Calculated properties

* Y2Ga4ScAlN8 (Amm2): LAK computed lowest direct bandgap 2.628 eV
* Na2CdUTe4 (P2/m): HSE06 computed E_gap 1.56 eV
* K2AuBi (Cmcm), (100) surface plane: r²SCAN+rVV10 surface semi-local DFT electron affinity (EA) 0.82 eV, surface ionisation potential from a semi-local functional 2.02 eV
* Bi4SnSe7 (P-3m1): r²SCAN+rVV10 distance to the convex hull 6 meV per atom, E_coh 3.15 eV atom⁻¹, mass density 7.27 g/cm3, E_form (SOC) -0.354 eV atom⁻¹; vs observed: Bi4SnSe7 (trigonal): density = 7.324 g/cm³ (calculated from X-ray cell)
* InGaO3(10-12) (P63/mmc)/GaN(110) (F-43m) interface: r²SCAN+rVV10 with HSE06 band edges band offset VBM(InGaO3) − VBM(GaN) -1.39 eV, band offset CBM(InGaO3) − CBM(GaN) -1.10 eV
* CoPdMnNi (P3m1), superlattice with a 3 + 3 repeat: PBEsol (remark: doubtful) D(E) averaged from about 0.4 eV below to about 0.4 eV above EF 1.435 states/eV per atom, spin polarization near the Fermi level -20.64 %, largest local spin magnetic moment μ_spin 1.790 Bohr magnetons
* LuNbO4 (lutetium niobate) (P2/c), Vac_O defect, Wyckoff position 4g (0.26, 0.44, 0.98): r²SCAN with HSE06 band edges (remark: further charges may be stable) zero-phonon transition energy for hole capture by the q = +1 defect 3.57 eV, relaxation energy E_rel (hole capture, initial charge +1) 1.44 eV, mean phonon energy ħω for hole capture at q = +1 47 meV, Huang–Rhys factor (lower bound) for hole capture in the +1 charge state 31.0, classical barrier height Eb for nonradiative h⁺ capture at q = +1 0.78 eV, PL peak position for radiative hole capture by the +1 charge state 2.12 eV
* CsCrSe2 (R-3m), Sb_Se defect, on 1 of 14 sublattice sites: r²SCAN+rVV10 (remark: doubtful: it includes the strain energy of another functional's geometry) substitution energy 2.61 eV
* CdBr2(0001) (P63mc) [4H polytype]/BeTe(110) (F-43m), fit 3: r²SCAN+rVV10 ideal work of separation 0.158 J m-2, shortest film–substrate distance 3.71 Å, interfacial dipole 0.00445 eV
* ScHf3Cu2 (P4mm): r2SCAN total magnetic moment per atom 0.05 μ_B/atom
* Ca6Ge2O (P21/c), N_i⁰ defect, 36-atom supercell, referenced to the pure elements: r²SCAN+rVV10 formation energy E_f -3.59 eV
* Pd2AlBi (P4/mmm): r2SCAN hyperbolic bandwidth 0.00 eV, average interband ε₂ between 800 and 2500 nm 26
* LiMnAu2 (Fm-3m), ↑↑↓↓: WC largest local spin magnetic moment μ_spin 3.870 Bohr magnetons
* ScMn2Si2 (I4/mmm): r2SCAN average atomic basin volume of scandium from Bader analysis 11.1 Å^3, average atomic basin volume of manganese from Bader analysis 12.8 Å^3, average atomic basin volume of silicon from Bader analysis 18.3 Å^3
* AsP5 (Cm): r²SCAN+rVV10 distance to the convex hull 30 meV per atom, E_coh 3.44 eV atom⁻¹, mass density 3.07 g/cm3
* YAgSnS3 (Pnma): r2SCAN electron effective mass along the b axis 0.43 m0, me*[001] 1.2 m0, a-axis electron effective mass 1.3 m0